Ca2PtAu2 (space group C2/m) / r²SCAN / energy above hull 68 meV/atom / cohesive energy 4.15 eV/atom / states at Fermi level 0.28 per eV per atom / unenhanced Sommerfeld coefficient 3.30 mJ/(mol K²) / density 9.69 g/cm³ / formation energy with spin-orbit coupling -0.797 eV/atom
Y3Si2 (space group P4/mbm) / r²SCAN / energy above hull 29 meV/atom / cohesive energy 5.12 eV/atom / states at Fermi level 0.50 per eV per atom / unenhanced Sommerfeld coefficient 5.85 mJ/(mol K²) / density 4.49 g/cm³
CaC2-type LuC2 (space group I4/mmm) / r²SCAN / energy above hull 102 meV/atom / cohesive energy 6.83 eV/atom / states at Fermi level 0.22 per eV per atom / unenhanced Sommerfeld coefficient 1.56 mJ/(mol K²) / density 8.67 g/cm³ [experiment: density = 8.728 g/cm³ (X-ray)]
Hg2Ga2Br7 (space group Cm) / r²SCAN+rVV10 / energy above hull 87 meV/atom / cohesive energy 2.31 eV/atom / states at Fermi level 0.31 per eV per atom / unenhanced Sommerfeld coefficient 8.0 mJ/(mol K²) / density 5.21 g/cm³ / formation energy with spin-orbit coupling -0.668 eV/atom
trigonal Hg2Pt3SnS6 (mercury platinum tin sulfide) (space group P-3m1) / r²SCAN / energy above hull 0.0 meV/atom / cohesive energy 3.73 eV/atom / states at Fermi level 0.12 per eV per atom / unenhanced Sommerfeld coefficient 3.5 mJ/(mol K²) / density 8.72 g/cm³ / formation energy with spin-orbit coupling -0.473 eV/atom
rhombohedral Ca-Cu-Ag compound CaCu9Ag2 (space group R-3m) / r²SCAN / energy above hull 37 meV/atom / cohesive energy 3.61 eV/atom / states at Fermi level 0.31 per eV per atom / unenhanced Sommerfeld coefficient 8.9 mJ/(mol K²) / density 8.18 g/cm³
Ca2Au4InGa3 (space group P-4m2) / r²SCAN / energy above hull 8 meV/atom / cohesive energy 3.47 eV/atom / states at Fermi level 0.40 per eV per atom / unenhanced Sommerfeld coefficient 9.3 mJ/(mol K²) / density 9.39 g/cm³ / formation energy with spin-orbit coupling -0.613 eV/atom
Ni2ZrSi (space group Cmcm) / r²SCAN / energy above hull 67 meV/atom / cohesive energy 5.65 eV/atom / states at Fermi level 0.61 per eV per atom / unenhanced Sommerfeld coefficient 5.80 mJ/(mol K²) / density 7.20 g/cm³
tetragonal Zr2Cu2Si2AsP (space group P4mm) / r²SCAN / energy above hull 45 meV/atom / cohesive energy 5.07 eV/atom / states at Fermi level 0.15 per eV per atom / unenhanced Sommerfeld coefficient 2.72 mJ/(mol K²) / density 6.24 g/cm³
triclinic Ti-Co compound Ti13Co2 (space group P-1) / r²SCAN / energy above hull 97 meV/atom / cohesive energy 4.70 eV/atom / states at Fermi level 1.04 per eV per atom / unenhanced Sommerfeld coefficient 36.9 mJ/(mol K²) / density 5.05 g/cm³
TiW (space group Pmmn) / r²SCAN / energy above hull 46 meV/atom / cohesive energy 6.33 eV/atom / states at Fermi level 1.01 per eV per atom / unenhanced Sommerfeld coefficient 4.76 mJ/(mol K²) / density 11.89 g/cm³ / formation energy with spin-orbit coupling 0.006 eV/atom
monoclinic BaPtAuBiSb (space group P2_1/m) / r²SCAN+rVV10 / energy above hull 2 meV/atom / cohesive energy 4.25 eV/atom / states at Fermi level 0.30 per eV per atom / unenhanced Sommerfeld coefficient 3.60 mJ/(mol K²) / density 10.99 g/cm³ / formation energy with spin-orbit coupling -0.725 eV/atom
triclinic Ag6S2F3 (space group P-1) / r²SCAN / energy above hull 44 meV/atom / cohesive energy 3.01 eV/atom / states at Fermi level 0.35 per eV per atom / unenhanced Sommerfeld coefficient 9.0 mJ/(mol K²) / density 6.74 g/cm³
tetragonal LaMgB12 (lanthanum magnesium boride) (space group P4/mmm) / r²SCAN / energy above hull 76 meV/atom / cohesive energy 6.03 eV/atom / states at Fermi level 0.08 per eV per atom / unenhanced Sommerfeld coefficient 2.7 mJ/(mol K²) / density 3.46 g/cm³
tetragonal Ba-Ca-Pt compound BaCa2Pt2 (space group I4/mmm) / r²SCAN / energy above hull 63 meV/atom / cohesive energy 4.33 eV/atom / states at Fermi level 0.54 per eV per atom / unenhanced Sommerfeld coefficient 6.40 mJ/(mol K²) / density 7.24 g/cm³ / formation energy with spin-orbit coupling -0.770 eV/atom
monoclinic Ga-Al compound Ga8Al3 (space group C2/m) / r²SCAN / energy above hull 126 meV/atom / cohesive energy 2.92 eV/atom / states at Fermi level 0.37 per eV per atom / unenhanced Sommerfeld coefficient 9.6 mJ/(mol K²) / density 5.64 g/cm³
YNi2Si2 (space group P4/nmm) / r²SCAN / energy above hull 0.0 meV/atom / cohesive energy 5.42 eV/atom / states at Fermi level 0.50 per eV per atom / unenhanced Sommerfeld coefficient 5.90 mJ/(mol K²) / density 5.95 g/cm³
tetragonal Mo-Pt-Cu compound MoPt2Cu (space group P4/mmm) / r²SCAN / energy above hull 0.0 meV/atom / cohesive energy 5.53 eV/atom / states at Fermi level 0.52 per eV per atom / unenhanced Sommerfeld coefficient 4.96 mJ/(mol K²) / density 15.98 g/cm³ / formation energy with spin-orbit coupling -0.297 eV/atom
monoclinic Y-Au compound YAu5 (space group Cm) / r²SCAN / energy above hull 50 meV/atom / cohesive energy 4.01 eV/atom / states at Fermi level 0.50 per eV per atom / unenhanced Sommerfeld coefficient 7.02 mJ/(mol K²) / density 15.28 g/cm³ / formation energy with spin-orbit coupling -0.483 eV/atom
monoclinic Ba8AgO2 (barium silver oxide) (space group C2/c) / r²SCAN+rVV10 / energy above hull 27 meV/atom / cohesive energy 3.47 eV/atom / states at Fermi level 0.79 per eV per atom / unenhanced Sommerfeld coefficient 20.6 mJ/(mol K²) / density 3.67 g/cm³
tetragonal Ni4Ir2In2C (nickel iridium indium carbide) (space group P4/mmm) / r²SCAN / energy above hull 25 meV/atom / cohesive energy 5.11 eV/atom / states at Fermi level 0.36 per eV per atom / unenhanced Sommerfeld coefficient 7.74 mJ/(mol K²) / density 12.37 g/cm³ / formation energy with spin-orbit coupling -0.078 eV/atom
tetragonal Y-Ag-Ga compound Y3AgGa12 (space group P4/mmm) / r²SCAN / energy above hull 85 meV/atom / cohesive energy 3.44 eV/atom / states at Fermi level 0.31 per eV per atom / unenhanced Sommerfeld coefficient 11.5 mJ/(mol K²) / density 6.68 g/cm³
orthorhombic Ru-Au-Al compound Ru5AuAl6 (space group Immm) / r²SCAN / energy above hull 0.0 meV/atom / cohesive energy 5.44 eV/atom / states at Fermi level 0.31 per eV per atom / unenhanced Sommerfeld coefficient 8.8 mJ/(mol K²) / density 8.83 g/cm³ / formation energy with spin-orbit coupling -0.740 eV/atom
hexagonal Hf-Ti-Al compound Hf2Ti2Al3 (space group P6/mmm) / r²SCAN / energy above hull 0.0 meV/atom / cohesive energy 5.15 eV/atom / states at Fermi level 0.43 per eV per atom / unenhanced Sommerfeld coefficient 7.07 mJ/(mol K²) / density 7.21 g/cm³ / formation energy with spin-orbit coupling -0.457 eV/atom
cubic Y-Sc compound YSc7 (space group Fm-3m) / r²SCAN / energy above hull 90 meV/atom / cohesive energy 3.95 eV/atom / states at Fermi level 1.08 per eV per atom / unenhanced Sommerfeld coefficient 20.32 mJ/(mol K²) / density 3.18 g/cm³
orthorhombic Ba-In-Bi compound Ba3In9Bi2 (space group Immm) / r²SCAN / energy above hull 71 meV/atom / cohesive energy 2.79 eV/atom / states at Fermi level 0.44 per eV per atom / unenhanced Sommerfeld coefficient 14.4 mJ/(mol K²) / density 7.00 g/cm³ / formation energy with spin-orbit coupling -0.484 eV/atom
monoclinic Sr-Mn-Al compound SrMnAl11 (space group C2/m) / r²SCAN / energy above hull 41 meV/atom / cohesive energy 3.56 eV/atom / states at Fermi level 0.39 per eV per atom / unenhanced Sommerfeld coefficient 11.8 mJ/(mol K²) / density 3.21 g/cm³
orthorhombic Ba2InZrTe5 (barium indium zirconium telluride) (space group Cmc2_1) / r²SCAN+rVV10 / energy above hull 62 meV/atom / cohesive energy 4.17 eV/atom / states at Fermi level 0.21 per eV per atom / unenhanced Sommerfeld coefficient 4.59 mJ/(mol K²) / density 5.87 g/cm³ / formation energy with spin-orbit coupling -1.322 eV/atom
orthorhombic Pt2SnGe (platinum tin germanide) (space group Pmmn) / r²SCAN / energy above hull 19 meV/atom / cohesive energy 5.15 eV/atom / states at Fermi level 0.33 per eV per atom / unenhanced Sommerfeld coefficient 3.12 mJ/(mol K²) / density 12.94 g/cm³ / formation energy with spin-orbit coupling -0.488 eV/atom
tetragonal Ba-Pd-Au-In compound Ba2Pd4AuIn3 (space group P-4m2) / r²SCAN / energy above hull 84 meV/atom / cohesive energy 3.75 eV/atom / states at Fermi level 0.47 per eV per atom / unenhanced Sommerfeld coefficient 11.1 mJ/(mol K²) / density 8.50 g/cm³ / formation energy with spin-orbit coupling -0.634 eV/atom
Ta2WAu (space group Cmmm) / r²SCAN / energy above hull 95 meV/atom / cohesive energy 6.88 eV/atom / states at Fermi level 0.51 per eV per atom / unenhanced Sommerfeld coefficient 4.76 mJ/(mol K²) / density 18.03 g/cm³ / formation energy with spin-orbit coupling -0.073 eV/atom
BaMg7Al5 (space group Imm2) / r²SCAN / energy above hull 22 meV/atom / cohesive energy 2.55 eV/atom / states at Fermi level 0.38 per eV per atom / unenhanced Sommerfeld coefficient 11.6 mJ/(mol K²) / density 2.59 g/cm³